First-principles data

Compound  Space group  Method  Result
titanium vanadium aluminum nitride Ti2V2AlN3  P63mc  GFN1-xTB (tight binding)  cell volume 150.6 Å³; number of formula units Z 2
tungsten tantalum niobium carbide W2TaNbC4  Pmmm  DFT (r2SCAN)  unit-cell volume 86.10 Å³; number of formula units Z 1
SnGeSi3  C2/m  MACE-MPA-0 (machine-learned potential)  cell volume V (20 atoms) 471.3 Å³; volume per atom 23.57 Å³
yttrium titanium oxide YTiO3  R3c  DFT (r2SCAN)  unit cell volume (hexagonal axes, Z = 6) 357.0 Å³
Cd(NH2)I  Pmm2  optB86b-vdW  cell volume 92.15 Å³; number of formula units Z 1
Al3PAs2  P3m1  DFT (PBEsol)  unit cell volume (Z = 1) 132.4 Å³
Mg8InAl2  Imm2  DFT (r2SCAN)  volume of the conventional unit cell (Z = 2) 478.1 Å³; volume per atom 21.73 Å³
W2Se3Te  R3m  rVV10  volume of the conventional unit cell (hexagonal axes) 406.9 Å³; number of atoms in the cell 18; volume per atom 22.61 Å³
MgCdSSe  R3m  DFT (LDA)  cell volume V (hexagonal axes) 295.2 Å³; number of atoms in the cell 12
CoNiGa3  Imma  DFT (r2SCAN)  volume of the conventional unit cell (40 atoms) 541.6 Å³
strontium rhodium aluminum silicide SrRhAl4Si2  P4/mmm  HSE12s  cell volume (Z = 1) 145.4 Å³
Nb4Mo  I4/m  DFT (PBEsol)  unit cell volume (Z = 2) 170.1 Å³
BeCe2SiC  P21/m  DFT (r2SCAN)  unit cell volume (10 atoms) 194.3 Å³; volume per atom 19.43 Å³
SnGeBi4Te8  C2/m  vdW-DF-C09  cell volume V 911.1 Å³; number of formula units Z 2
HgNiS2  P21/c  r²SCAN+rVV10  unit-cell volume 147.4 Å³; number of formula units Z 2; volume per atom 18.43 Å³
Mn4Cu intermetallic  R-3m  PET-OMat-S (machine-learned potential)  conventional cell volume (hexagonal axes, Z = 3) 165.7 Å³
potassium gold bromide KAuBr2  P63/mmc  MS0  unit cell volume 360.7 Å³; number of formula units Z 2
MoCr2 intermetallic  Fd-3m  optPBE-vdW  cell volume 316.1 Å³; number of formula units Z 8
lanthanum copper zirconium nitride LaCuZrN2  P-1  DFT (r2SCAN)  volume of the unit cell 910.2 Å³; number of atoms in the cell 60
Nb3Hg  Pm-3n  vdW-DF2  unit cell volume (Z = 2) 158.7 Å³
Ba24Ge7O40P  I-4m2  r²SCANh  unit cell volume 2474 Å³; number of atoms in the cell 144
yttrium zirconium nitride YZr2N2  Immm  DFT (r2SCAN)  unit cell volume (Z = 2) 159.6 Å³
zirconium sulfide Zr2S  Pnnm  r²SCAN+rVV10  unit cell volume (36 atoms) 666.4 Å³
N-phase NbNaO3  -  hybrid DFT (HSE06)  unit-cell volume (hexagonal axes) 358.5 Å³; number of formula units Z 6